Calculated properties

| crystal | space group | system | method | remark | result |
|---|---|---|---|---|---|
| Ba4AgAuO6 | #63 | S_{O} center (site 3 of 3), 1 of 12 replaced | vdW-DF-cx | doubtful: it includes the strain energy of another functional's geometry | substitutional energy 1.53 eV |
| SrRh2Bi2 | P21/m | - | r²SCAN | - | occupation n_4d per Rh atom 8.6; rhodium 4d band centre (filled states only, Fermi level at zero) -2.12 eV; occupation n_6s per Bi atom 1.7; bismuth 6s band centre (filled states only, Fermi level at zero) -11.40 eV; occupation n_6p per Bi atom 3.5; bismuth 6p band centre (filled states only, Fermi level at zero) -3.34 eV |
| skutterudite rhodium triphosphide | - | (211) facet, top layer a half-occupied layer of Rh, then P | r²SCAN | - | average surface energy 1.62 J/m²; mean tensile surface stress averaged over in-plane directions 0.4 N/m |
| Ca3Ag2Sn3 | Cmcm | - | r²SCAN | - | occupation n_4d per Ag atom 9.8; silver 4d band centre (filled states only, Fermi level at zero) -5.06 eV; occupation n_5s per Sn atom 1.6; tin 5s band centre (filled states only, Fermi level at zero) -7.22 eV; occupation n_5p per Sn atom 3.7; tin 5p band centre (filled states only, Fermi level at zero) -1.96 eV |
| YAg2Al2 | P4/nmm | - | r²SCAN | - | (ρλ)_max (worst transport axis) 14.0 ×10⁻¹⁶ Ω m² |
| Ca3Ni8Zn | R3m | - | r²SCAN | - | ΔE_f -0.11 eV atom⁻¹ |
| Ca7O6S | #148 | - | r²SCAN | - | calculated minimum vertical gap between the valence and conduction bands 4.11 eV |
| Ca3MgSn12 | P4/mmm | - | r²SCAN | - | imaginary part of the interband dielectric function at 0.5 eV 233; imaginary part of the interband dielectric function at 0.75 eV 166; imaginary part of the interband dielectric function at 1 eV 79; imaginary part of the interband dielectric function at 1.25 eV 53; imaginary part of the interband dielectric function at 1.5 eV 38; imaginary part of the interband dielectric function at 2 eV 18 |
| W2CSi | #31 | - | GGA-PBEsol | - | ΔE_f 0.02 eV atom⁻¹ |
| Au(111) on LiGaO2(010) | - | - | r2SCAN+rVV10 | this method failed a lab check: a work of adhesion's change between two substrates | W_sep 1.02 J/m²; effective work of adhesion min(W_sep, 2γ_metal) 1.02 J/m²; Young's contact angle 100 ° |
| Mg2Nb2O7 | C2/c | temperature: 300 | HSE | - | lattice thermal conductivity along the c axis at 300 K (BTE, HSE06) 6.08 W/(m K) |
| EuNi4B | #191 | - | r²SCAN | - | volume-specific absorption cross-section σ_abs/V of a small sphere in H₂O (400–700 nm) 16 μm²/μm³; volume-specific absorption cross-section σ_abs/V of a small sphere in H₂O (700–1350 nm) 5.0 μm²/μm³ |
| film of BeS(110) on AgAlS2(101) | - | - | r2SCAN+rVV10 | - | W_sep 0.40 J/m²; shortest nearest-neighbor distance across the interface 2.09 Å; interfacial dipole -0.03 eV |
| LiAgTcF6 | #163 | - | r2SCAN shifted to the HSE06 gap | - | direct absorption onset at α = 1 μm⁻¹ 3.96 eV; calculated absorption threshold measured from the band-gap energy 0.02 eV; direct absorption onset at α = 10 μm⁻¹ 4.05 eV; absorption coefficient at 589 nm from direct transitions 0.00 per μm; photovoltaic efficiency limit of a 0.5 μm film from direct optical transitions 0.0 % |
| HgZnS2 | R3m | - | r2SCAN+rVV10 | - | net magnetic moment μ 0.00 μB/atom |
| InGa3SbAs3 | Pm | - | GFN1-xTB (tight binding) | - | mean atomic volume 25.4 Å³ per atom |